First-principles data

According to HSE06, tin tungstate (P2/c) has a total spin moment of 0.00 μB/formula unit.
At the r²SCAN level, V5Mn (Imma) shows a magnetic moment of 0.00 μB per formula unit.
At the r2SCAN+rVV10 level, MgZr2 (R-3m) shows a magnetic moment per formula unit of 0.00 μB.
According to r²SCAN, W7Al (P4/mmm) has a total magnetic moment of 0.00 μB/formula unit.
At the PBEsol level, MnHfO3 (R3c) (remark: not the ground state) shows a total spin moment per formula unit of 5.0 μB.
According to r2SCAN+rVV10, GaS2 (C222) has a net moment of 0.00 μB/formula unit.
According to r2SCAN+U, iron oxyfluoride (P4_2/m) has a net magnetic moment per formula unit of 0.00 μB.
According to r²SCAN, Ba2Cd15Zn2 (R-3m) has a magnetic moment of 0.00 μB per formula unit.
According to r2SCAN+rVV10, ScNi3 (Pm-3m) has a magnetic moment of 0.62 μB/formula unit.
At the r²SCAN level, Ta5Co (Cmmm) (remark: other calculations of this phase find no net moment) shows a net magnetic moment per formula unit of 0.82 μB.
At the r²SCAN level, Sr2IrO2S2 (I4/mmm) (remark: another spin order may be lower) shows a net magnetic moment of 1.01 μB per formula unit.
According to HSE03, BaFe2PbO6 (P4/mmm) has a magnetic moment of 8.01 μB per formula unit.